DFT results

Within PBEsol+DMFT, Ni$_{6}$In$_{2}$C (space group Fm$\bar{3}$m) is found to have an electronic heat capacity coefficient γ of 20.187 mJ/(mol K²). Sr$_{2}$Cu$_{2}$O$_{5}$ (space group Pbam) was studied in PBEsol+DMFT, where its electronic heat capacity coefficient γ equals 3.294 mJ/(mol K²).